Formula, Symmetry, Theory, Result
Ga2MgSe4, R3m, PBEsol, "cell volume (hexagonal axes, Z = 6) 950.0 Å³; volume per atom 22.62 Å³"
MoFePAs, P3m1, PBEsol, unit cell volume 54.69 Å³; number of formula units Z 1
InAlZr4, Pmma, PET-OMat-S (machine-learned potential), unit cell volume 259.1 Å³; number of formula units Z 2; volume per atom 21.60 Å³
CuAuRb2Te2, C2/m, LDA, unit cell volume (12 atoms) 402.9 Å³
C14H16N14Zn, C2/m, r²SCAN+rVV10, volume of the unit cell 942.3 Å³; number of atoms in the cell 90
ordered In0.25Al0.75Sb0.5As0.5, R3m, HSE06, unit cell volume (hexagonal axes) 655.3 Å³; number of atoms in the cell 24
Li4CuBr5, R3m, r²SCAN, "volume of the conventional unit cell (hexagonal axes, 30 atoms) 727.0 Å³"
MgS2, C2/m, PBE, unit cell volume (6 atoms) 127.7 Å³